DFT (PBEsol) run on HfTa2V3C6 [#123] finished: unit cell volume = 122.2 Å³, number of atoms in the cell = 12
DFT (PBE) run on Ta3Rh4Sn [P4/mmm] finished: cell volume (8 atoms) = 129.2 Å³
r2SCAN+rVV10 run on AgCrO4 [#14] finished: cell volume (Z = 4) = 316.1 Å³, volume per atom = 13.17 Å³
MACE-MPA-0 (machine-learned potential) run on ZrNi6Si6 [#191] finished: unit cell volume = 159.0 Å³, number of formula units Z = 1
WC run on ordered TiSi0.75Ge0.25 [#10] finished: unit cell volume = 117.8 Å³, number of atoms in the cell = 8
PET-MAD-S 1.6 (machine-learned potential) run on GeSc2Te4 [#166] finished: cell volume V (hexagonal axes) = 683.1 Å³, number of atoms in the cell = 21
DFT (LDA) run on Cs3Rb5O4 [Cm] finished: unit-cell volume = 680.6 Å³, number of formula units Z = 2, volume per atom = 28.36 Å³
DFT (r2SCAN) run on RaMnPoO6 [#149] finished: unit-cell volume = 144.2 Å³, number of atoms in the cell = 9